Simulation summary

- KSnAs (P6_3mc), for T = 600 K: r2SCAN+rVV10 median free path (heat carriers) 12 nm, median speed (heat carriers) 1.8 km/s, median lifetime (heat carriers) 7.0 ps
- Ba3TeSe2 (P-3m1), for T = 600 K: r2SCAN+rVV10 median free path (heat carriers) 13 nm, median speed (heat carriers) 1.7 km/s, median lifetime (heat carriers) 7.2 ps
- CoMnV4O12 (P1), for T = 300 K: r2SCAN+U median free path (heat carriers) 5.1 nm, median speed (heat carriers) 2.5 km/s, median lifetime (heat carriers) 2.3 ps
- La2SeSF2 (P4mm), for T = 300 K: r2SCAN meta-GGA median free path (heat carriers) 21 nm, median speed (heat carriers) 2.5 km/s, median lifetime (heat carriers) 7.6 ps
- orthorhombic-I HfO2 (Pbca), for T = 300 K: r2SCAN meta-GGA median free path (heat carriers) 69 nm, median speed (heat carriers) 3.0 km/s, median lifetime (heat carriers) 20 ps
- Ba2AlGeP (P2_1/m), for T = 300 K: r2SCAN+rVV10 median free path (heat carriers) 24 nm, median speed (heat carriers) 1.8 km/s, median lifetime (heat carriers) 13 ps
- D022 NbAl3, for T = 600 K: r2SCAN meta-GGA median free path (heat carriers) 17 nm, median speed (heat carriers) 3.9 km/s, median lifetime (heat carriers) 4.6 ps
- Sr2YCu2AlO7 (Ima2), for T = 300 K: r2SCAN meta-GGA median free path (heat carriers) 7.9 nm, median speed (heat carriers) 2.7 km/s, median lifetime (heat carriers) 3.6 ps
- Er2O2(CN2) (P-3m1), at 300 K: r2SCAN meta-GGA median free path (heat carriers) 28 nm, median speed (heat carriers) 2.6 km/s, median lifetime (heat carriers) 10 ps
- ScMoO4 (Pbcn), for T = 300 K: r2SCAN+U median free path (heat carriers) 25 nm, median speed (heat carriers) 3.5 km/s, median lifetime (heat carriers) 6.7 ps
- LaO2 (P-1), for T = 300 K: r2SCAN meta-GGA median free path (heat carriers) 20 nm, median speed (heat carriers) 2.6 km/s, median lifetime (heat carriers) 7.2 ps
- BeSnAsP (Cc), at 300 K: r2SCAN meta-GGA median free path (heat carriers) 460 nm, median speed (heat carriers) 2.7 km/s, median lifetime (heat carriers) 140 ps
- Pb5ZrTi4O15 (Cmm2), for T = 300 K: r2SCAN meta-GGA median free path (heat carriers) 12 nm, median speed (heat carriers) 2.5 km/s, median lifetime (heat carriers) 6.2 ps
- ordered Hf0.875Zr0.125O2 (P1), for T = 600 K: r2SCAN meta-GGA median free path (heat carriers) 24 nm, median speed (heat carriers) 3.0 km/s, median lifetime (heat carriers) 6.8 ps
- Sr3Al3N5 (P-1), at 300 K: r2SCAN meta-GGA median free path (heat carriers) 95 nm, median speed (heat carriers) 3.5 km/s, median lifetime (heat carriers) 24 ps
- SrHfO3 (R-3), for T = 300 K: r2SCAN meta-GGA median free path (heat carriers) 75 nm, median speed (heat carriers) 2.8 km/s, median lifetime (heat carriers) 21 ps